Calculated properties

At the r2SCAN+rVV10 level, LaBa3Se4 in Cmmm, #65 shows an absorption of a small sphere in water (400 to 700 nm) of 1.2 μm²/μm³ and an absorption of a small sphere in water (700 to 1350 nm) of 18 μm²/μm³. According to r2SCAN, Hf2BN in Cmcm has an absorption of a small sphere in water (400 to 700 nm) of 18 μm²/μm³ and an absorption of a small sphere in water (700 to 1350 nm) of 5.2 μm²/μm³. According to r2SCAN, Mg5Pd in P4/mmm has an absorption of a small sphere in water (400 to 700 nm) of 9.0 μm²/μm³ and an absorption of a small sphere in water (700 to 1350 nm) of 2.1 μm²/μm³. At the r2SCAN level, Mo3W4V2 in P-3m1, #164 shows an absorption of a small sphere in water (400 to 700 nm) of 10 μm²/μm³ and an absorption of a small sphere in water (700 to 1350 nm) of 3.8 μm²/μm³. At the r2SCAN level, TaPd4Pt in C2/m shows an absorption of a small sphere in water (400 to 700 nm) of 11 μm²/μm³ and an absorption of a small sphere in water (700 to 1350 nm) of 4.4 μm²/μm³. At the r2SCAN level, AlY2LaC in P4/mmm, #123 shows an absorption of a small sphere in water (400 to 700 nm) of 16 μm²/μm³ and an absorption of a small sphere in water (700 to 1350 nm) of 4.6 μm²/μm³. At the r2SCAN level, AlGa6Ag3 in P-3m1, #164 shows an absorption of a small sphere in water (400 to 700 nm) of 5.1 μm²/μm³ and an absorption of a small sphere in water (700 to 1350 nm) of 1.9 μm²/μm³. According to r2SCAN, TcCeSi in Pnma, #62 has an absorption of a small sphere in water (400 to 700 nm) of 12 μm²/μm³ and an absorption of a small sphere in water (700 to 1350 nm) of 3.4 μm²/μm³. According to r2SCAN, Ni9Cr2Sb in P4/mmm, #123 has an absorption of a small sphere in water (400 to 700 nm) of 13 μm²/μm³ and an absorption of a small sphere in water (700 to 1350 nm) of 3.3 μm²/μm³. According to r2SCAN, ZnAgSr in Imm2, #44 has an absorption of a small sphere in water (400 to 700 nm) of 26 μm²/μm³ and an absorption of a small sphere in water (700 to 1350 nm) of 5.3 μm²/μm³. According to r2SCAN, AuIrMg2 in Fm-3m, #225 has an absorption of a small sphere in water (400 to 700 nm) of 21 μm²/μm³ and an absorption of a small sphere in water (700 to 1350 nm) of 3.7 μm²/μm³. According to r2SCAN, Rh5MoMg4 in P4/mmm, #123 has an absorption of a small sphere in water (400 to 700 nm) of 18 μm²/μm³ and an absorption of a small sphere in water (700 to 1350 nm) of 5.0 μm²/μm³. According to r2SCAN, TaTi2Zr3N6 in C2/m, #12 has an absorption of a small sphere in water (400 to 700 nm) of 54 μm²/μm³ and an absorption of a small sphere in water (700 to 1350 nm) of 1.2 μm²/μm³. At the r2SCAN level, Mg4Pt15Sn in P4/mmm shows an absorption of a small sphere in water (400 to 700 nm) of 12 μm²/μm³ and an absorption of a small sphere in water (700 to 1350 nm) of 4.2 μm²/μm³. According to r2SCAN, ZnPt3Ta2 in P4/mmm, #123 has an absorption of a small sphere in water (400 to 700 nm) of 14 μm²/μm³ and an absorption of a small sphere in water (700 to 1350 nm) of 3.9 μm²/μm³. According to r2SCAN, Ga4Pt3RhSr2 in P-4m2, #115 has an absorption of a small sphere in water (400 to 700 nm) of 24 μm²/μm³ and an absorption of a small sphere in water (700 to 1350 nm) of 5.0 μm²/μm³.